First-principles data

## As2Te3(001) with a Sb2Te(0001) overlayer
r²SCAN+rVV10 with HSE06 band edges results
remark: this method failed a lab check: a barrier's change between two metals on one substrate
electron Schottky barrier: 0.369 eV
hole Schottky barrier: 0.296 eV

## BaSrLaBiO6(1-12) surface (space group #2), 2 O termination above O, from the bulk band edges
HSE06 results
conduction band minimum below the vacuum level: 3.05 eV

## SrZnOTe (space group #186)
LDA results
hole effective mass mh* harmonically averaged over directions: 0.296 mₑ

## a-SiO2–Al2O3–SrO (82.6 mol% SiO2, 8.7 mol% Al2O3, 8.7 mol% SrO)
r²SCAN+rVV10 results
remark: a learned potential made the glass
mass density ρm: 2.465 g/cc
Young's modulus (Y): 69.876 GPa
average coordination number of the cations: 4.202
bond length averaged over all bonds: 1.768 angstrom
formation energy E_f: -3.029 eV atom⁻¹

## ZnCdTe (6.25% Zn)/MgTe on MgTe(001)
HSE06 + SOC results
conduction band offset Ec(MgTe) − Ec(Zn0.0625Cd0.9375Te): 0.987 eV
valence band offset Ev(Zn0.0625Cd0.9375Te) − Ev(MgTe): 0.734 eV
calculated Eg(Zn0.0625Cd0.9375Te): 1.282 eV
calculated Eg(MgTe): 3.003 eV

## LaMn2B6(101) surface (space group #71)
r2SCAN results
γ_surf: 2.20 J m-2

## KLiTlI3 (space group #11)
r²SCAN+rVV10 results
nearest-neighbour Li–I distance: 2.69 angstrom
nearest-neighbour Tl–I distance: 3.34 angstrom
nearest-neighbour K–I distance: 3.47 angstrom

## GeSiS3 (space group #14), substitutional Ga on the Ge site
DD-RSH-CAM results
(+1/0) defect level above the top of the valence band: 1.55 eV
(+1/0) defect level below the bottom of the conduction band: 1.72 eV
(0/-1) defect level above the top of the valence band: 1.74 eV
(0/-1) defect level below the bottom of the conduction band: 1.53 eV

## Y2Rh3Ge(21-31) surface (space group #166)
r2SCAN results
electron work function: 3.43 eV

## La2Ir3In5 (space group #36)
r2SCAN results
electronic density of states N(EF) with SO coupling: 0.53 per eV per atom

## chalcopyrite MgSiAs2, As self-interstitial, in the growth environment that most promotes this defect
r²SCAN with HSE06 band edges results
defect formation energy ΔHD,q (q = +3, EF = EV): 1.76 eV
defect formation energy ΔHD,q (q = +2, EF = EV): 1.60 eV
defect formation energy ΔHD,q (q = +1, EF = EV): 1.81 eV
defect formation energy ΔHD,q (q = 0, EF = EV): 2.58 eV
defect formation energy ΔHD,q (q = -1, EF = EV): 3.56 eV
defect formation energy ΔHD,q (q = -2, EF = EV): 6.05 eV

## Y3AlSe6 (space group #36)
r²SCAN+rVV10 and r²SCAN results
Raman shift Δν̃ of the most intense peak: 176 cm⁻¹
percentage share of the strongest Raman line in the spectrum's area: 11
absolute Raman scattering efficiency of the strongest line: 250 ×10⁻⁹ per cm per sr
total Raman scattering efficiency: 2300 ×10⁻⁹ per cm per sr
directionally averaged high-frequency permittivity: 6.64

## BaSrAl (space group #107)
r2SCAN results
spectral width of the indefinite-permittivity range: 0.00 eV
mean imaginary part of the interband dielectric function from 800 to 2500 nm: 29

## Li5Tl2 (space group #166)
PBEsol + SOC results
critical temperature for superconductivity with Coulomb parameter μ* = 0.10: 1.5 K
critical temperature for superconductivity with Coulomb parameter μ* = 0.16: 0.55 K

## PbB2ZrS3O3 (space group #1)
HSE06+BSE results
binding energy of the first direct exciton: 0.499 eV
excitation energy of the lowest-lying bright excitonic state: 2.926 eV
n(589 nm) with excitonic effects: 2.655

## ZnSiN2(010)/InNbO4(010) heterostructure
r²SCAN+rVV10 with HSE06 band edges results
valence band offset Ev(ZnSiN2) − Ev(InNbO4): 0.96 eV
conduction band offset Ec(ZnSiN2) − Ec(InNbO4): 0.97 eV

## Ru4CoNi3 (space group #44)
r2SCAN results
longitudinal sound speed in the polycrystalline material: 6.174 km s⁻¹
transverse sound velocity vt of the polycrystalline aggregate: 3.163 km s⁻¹
Debye temperature ΘD from the average sound velocity: 458.2 K

## Sr4CdHgAs4 (space group #8), (001)-plane biaxial strain: +0.5%
PET-OMat-S (machine-learned potential) results
remark: without LO-TO splitting
ω_max(Γ): 163 cm⁻¹

## NaCdVO4 (space group Cmcm)
r2SCAN results
remark: has imaginary modes; without LO-TO splitting
ω_max(Γ): 870 cm⁻¹

## hexagonal BN(0001)/WSe2(0001) stack
r²SCAN+rVV10 results
work of separation: 0.354 J m-2
minimum distance across the interface d_min: 3.47 angstrom
interfacial dipole: -0.211 eV

## a-SiO2–Al2O3–CaO (59.9 mol% SiO2, 19.8 mol% Al2O3, 20.4 mol% CaO)
r²SCAN with HSE06's shift results
remark: a learned potential made the glass
calculated optical band gap (Tauc): 6.506 eV
refractive index n at λ = 633 nm: 1.583

## ScCu5 (space group #216)
LDA results
density of states N(E) averaged over approximately EF ± 0.2 eV: 0.569 states/eV per atom

## RbKNaSb (space group #164)
PET-MAD-S 1.6+D3(BJ) (machine-learned potential) results
compression modulus: 14 GPa

## TlFeO3 (space group #62), ion: Cu, by: interstitial, directions: 1
r²SCAN+U (on a learned potential's structures, which DFT didn't relax again where its forces were small, with any size correction from that potential's own relaxations) results
Em (Cu_i, lowest-barrier path): 0.44 eV

## R-3m TlSbTe2(10-14) on P-4m2 Si3Ge(112) [diamond structure (110)]
r²SCAN+rVV10 with HSE06 band edges results
valence band offset Ev(TlSbTe2) − Ev(Si3Ge): 0.0278 eV
conduction band offset Ec(TlSbTe2) − Ec(Si3Ge): -0.686 eV

## ZrRhP (space group Pnma)
r2SCAN results
Zr-site Vzz: -3.70 ×10²¹ V/m²
zirconium electric field gradient (EFG) asymmetry parameter: 0.10
absolute value of the nuclear quadrupole coupling constant of zirconium: 15.8 MHz
highest ν_NQR(Zr): 4.72 MHz
Rh-site Vzz: -1.11 ×10²¹ V/m²
rhodium electric field gradient (EFG) asymmetry parameter: 0.84

## Sr2AuO2Cl (space group #166)
MACE-MPA-0 (machine-learned potential) results
lowest optical phonon frequency at Γ (imaginary shown as negative): 43.76 cm⁻¹

## Y3Fe6CoNi2 (space group #166)
r²SCAN + SOC results
orbital magnetic moment of cobalt with spins along c: 0.063 μ_B
orbital magnetic moment of nickel with spins along c: 0.038 μ_B
local orbital moment on Co for spin quantisation along the a axis: 0.065 μ_B
local orbital moment on Ni for spin quantisation along the a axis: 0.060 μ_B

## Y2ScRu (space group #62)
r2SCAN results
real part ε1 of the complex permittivity for 633 nm light: 3.1
imaginary permittivity ε″ at 633 nm: 20

## La3YSb2 (space group #71)
r²SCAN+rVV10 results
rigidity modulus: 29.6 GPa
Young's modulus (Y): 75.6 GPa
Poisson's ratio: 0.28
mass per unit volume: 6.50 g/cc
incompressibility K: 56.0 GPa
universal anisotropy: 0.40

## TaNiTe5 (space group Cmcm)
r²SCAN+rVV10 results
interband imaginary permittivity ε″ at 0.5 eV: 37
interband imaginary permittivity ε″ at 0.75 eV: 32
interband imaginary permittivity ε″ at 1 eV: 27
interband imaginary permittivity ε″ at 1.25 eV: 19
interband imaginary permittivity ε″ at 1.5 eV: 15
interband imaginary permittivity ε″ at 2 eV: 14

## InZr3F15 (space group #167)
r2SCAN results
static dielectric constant: 9.6